Task: estimate the vdW-DF-C09 result for titanium(IV) oxide in C2/m.
Answer: cell volume V 208.7 Å³ and number of formula units Z 6